Computed values

Calculations on Rb3KU2Se6 (C2/m) with r2SCAN+rVV10 yield an energy above hull of 15 meV/atom, a cohesive energy of 4.20 eV/atom, a density of 5.27 g/cm³ and a formation energy with spin-orbit coupling of -1.564 eV/atom.
With r2SCAN+U, we obtain for NaTi8O13 (P1) an energy above hull of 39 meV/atom and a density of 4.00 g/cm³.
Calculations on Ba12FeSi3S20 (Pm) with r2SCAN+rVV10 yield an energy above hull of 4 meV/atom, a cohesive energy of 4.98 eV/atom and a density of 4.17 g/cm³.
With r2SCAN+U, we obtain for KTaVO5 (C2/c) an energy above hull of 67 meV/atom, a density of 5.18 g/cm³ and a formation energy with spin-orbit coupling of -2.748 eV/atom.
Calculations on Ra(NH3)2(BH4)2 (Pnc2) with r2SCAN+rVV10 yield an energy above hull of 5 meV/atom, a cohesive energy of 3.40 eV/atom, a density of 2.53 g/cm³ and a formation energy with spin-orbit coupling of -0.424 eV/atom.
With r2SCAN+rVV10, we obtain for BaCuAs (P2_13) an energy above hull of 57 meV/atom, a cohesive energy of 4.00 eV/atom and a density of 6.19 g/cm³.
Calculations on LiAg2BrCl2 (Cmc2_1) with r2SCAN+rVV10 yield an energy above hull of 82 meV/atom, a cohesive energy of 3.01 eV/atom and a density of 4.36 g/cm³.
Calculations on C14H22O2 (P2_1) with r2SCAN+rVV10 yield an energy above hull of 96 meV/atom, a cohesive energy of 4.57 eV/atom and a density of 1.30 g/cm³.
With r2SCAN, we obtain for CsAgIrF6 (C2) an energy above hull of 26 meV/atom, a cohesive energy of 3.71 eV/atom, a density of 4.77 g/cm³ and a formation energy with spin-orbit coupling of -1.964 eV/atom.
With r2SCAN+U, we obtain for Rb3V2Cl2F5 (I4/mmm) an energy above hull of 28 meV/atom and a density of 3.88 g/cm³.
With r2SCAN, we obtain for ZrTiO4 (I4_1/a) an energy above hull of 13 meV/atom, a cohesive energy of 7.14 eV/atom and a density of 5.23 g/cm³. Measurements on ZrTiO4 (orthorhombic, Pbcn) find a density of 5.15 g/cm³ (theoretical density from unit cell).
With r2SCAN+U, we obtain for TlMnMoF6 (P-31c) an energy above hull of 30 meV/atom, a density of 4.78 g/cm³ and a formation energy with spin-orbit coupling of -2.622 eV/atom.
With r2SCAN+rVV10, we obtain for Rb2NbBr2Cl4 (I4/mmm) an energy above hull of 0.0 meV/atom, a cohesive energy of 3.70 eV/atom and a density of 3.58 g/cm³.
Calculations on LiEu3SiO4Cl3 (Pmna) with r2SCAN yield an energy above hull of 1 meV/atom, a cohesive energy of 5.27 eV/atom and a density of 4.95 g/cm³.
With r2SCAN+rVV10, we obtain for Rb2YUS4 (P2/m) an energy above hull of 4 meV/atom, a cohesive energy of 5.00 eV/atom, a density of 4.68 g/cm³ and a formation energy with spin-orbit coupling of -1.952 eV/atom.
With r2SCAN+U, we obtain for NiMn15O32 (R-3m) an energy above hull of 81 meV/atom and a density of 4.43 g/cm³.
With r2SCAN, we obtain for CsAg2HfF8 (C2/m) an energy above hull of 89 meV/atom, a cohesive energy of 4.35 eV/atom, a density of 4.99 g/cm³ and a formation energy with spin-orbit coupling of -2.694 eV/atom.
Calculations on Zn2GeSiN4 (P2_1) with r2SCAN yield an energy above hull of 6 meV/atom, a cohesive energy of 4.48 eV/atom and a density of 5.53 g/cm³.
With r2SCAN, we obtain for Bi3In5S12 (C2/m) an energy above hull of 10 meV/atom, a cohesive energy of 3.35 eV/atom, a density of 5.60 g/cm³ and a formation energy with spin-orbit coupling of -0.587 eV/atom.
With r2SCAN+U, we obtain for MgPaPuO6 (P-31c) an energy above hull of 101 meV/atom and a density of 8.20 g/cm³.
With r2SCAN, we obtain for olivine LiCdPO4 an energy above hull of 0.0 meV/atom, a cohesive energy of 4.74 eV/atom and a density of 4.40 g/cm³.
Calculations on C14S4F8 (P21/c) with r2SCAN+rVV10 yield an energy above hull of 339 meV/atom, a cohesive energy of 5.34 eV/atom and a density of 2.15 g/cm³.
With r2SCAN+U, we obtain for MgNiPdF6 (P4_2nm) an energy above hull of 20 meV/atom and a density of 4.66 g/cm³.
Calculations on Mg2ZrPt (F-43m) with r2SCAN yield an energy above hull of 30 meV/atom, a cohesive energy of 4.32 eV/atom, a density of 7.70 g/cm³ and a formation energy with spin-orbit coupling of -0.615 eV/atom.